Simulation summary

Within PBEsol+DMFT, Ni3In2Se2 (R-3m) is found to have an electronic heat capacity coefficient γ of 10.556 mJ/(mol K²).
Within PBEsol+DMFT, AuCu2GaS4 (I-42m, tetragonal) ((001) plane strained biaxially by +1%) is found to have an electronic heat capacity coefficient γ of 15.648 mJ/(mol K²).